Calculated properties

Q: What does HSE06@PBE give for orthorhombic MgS2Se2Zn3 (Amm2)?
A: The theoretical band-gap energy is 2.83 eV.

Q: What does hybrid DFT (HSE06) give for BrCu-IV (P4/nmm)?
A: The theoretical smallest direct gap is 2.54 eV.
In the lab, BrCu (F-43m) shows a band gap of 3.08 eV.

Task: estimate the DFT (r2SCAN) result for hexagonal CsLuO2 (P63/mmc).
Answer: density ρ 7.99 g cm⁻³, energy relative to competing phases 5 meV/atom and crystal binding energy relative to isolated atoms 5.54 eV atom⁻¹
Measurements on CsLuO2 (phase not stated) find a density of 7.8 g/cm³.

Q: What does PET-OMat-S (machine-learned potential) give for 211 MAX phase AlCNb2?
A: The V/N is 14.8 Å3/atom.

Task: estimate the DFT (PBEsol) result for orthorhombic Li3NbO4 (Pmn21).
Answer: clamped-ion dielectric permittivity ε(∞) 3.26, lowest optical phonon frequency at Γ 112 cm-1 and highest Γ-point phonon frequency including LO–TO splitting 853 cm-1

Task: estimate the a learned potential, quasi-harmonic to first order, on a structure that the potential relaxed and DFT didn't result for Li2LaIn (Fm-3m).
Answer: average linear thermal expansion coefficient at 300 K (machine-learning potential) 17.3 10⁻⁶/K, MLIP-predicted mean CLTE, 300 K to 1000 K 18.2 10⁻⁶/K, MLIP-predicted mode-averaged Gruneisen parameter at T = 300 K 1.35, thermal pressure coefficient at 300 K from a machine-learning potential 2.31 MPa/K, a-axis CTE at 300 K (MLIP) 17.3 10⁻⁶/K and MLIP-predicted axial thermal expansion coefficient αb at 300 K 17.3 10⁻⁶/K

Q: What does r2SCAN+U+rVV10 give for monoclinic Cl3Ti (C2/m)?
A: The density ρ is 2.71 g cm⁻³ and the energy relative to competing phases is 34 meV/atom.
In the lab, Cl3Ti (phase not stated) shows a density of 2.656 g/cm³ (298 K).

Task: estimate the r2SCAN+rVV10 result for hexagonal KLiO (P63/mmc).
Answer: density ρ 2.55 g cm⁻³, energy relative to competing phases 78 meV/atom and crystal binding energy relative to isolated atoms 3.33 eV atom⁻¹

Q: What does DFT (r2SCAN) give for tetragonal AgOSbTh (P4/nmm)?
A: The density ρ is 9.65 g cm⁻³, the energy relative to competing phases is 24 meV/atom, the crystal binding energy relative to isolated atoms is 5.45 eV atom⁻¹ and the total density of states (TDOS) at EF is 0.01 per eV per atom.

Q: What does vdW-DF-cx give for rhombohedral Sb (R-3m) (remark: doubtful: the k-mesh, or the interpolation on it, may be too coarse)?
A: The DOS within ~0.2 eV of EF is 0.062 states/eV per atom.

Q: What does a fit to the RPA's screening (on r2SCAN's bands) give for orthorhombic Ca3In2N4 (Pnnm)?
A: The screening parameter μ is 1.34 Å⁻¹.

Task: estimate the DFT (PBEsol) result for tetragonal Al2As3B (I-4m2).
Answer: theoretical band-gap energy 0.69 eV